Simulation summary

compound & symmetry & theory & result \\
\hline
H1 Na1 Se1 Zn1 & R$\bar{3}$m, No. 166 & DFT (PBEsol) & unit-cell volume (hexagonal axes, Z = 6) 430.7 Å³; volume per atom 17.95 Å³ \\
Mg2Al2Te5 & P-3m1 & r2SCAN+D3(BJ) & unit-cell volume 267.1 Å³; number of formula units Z 1 \\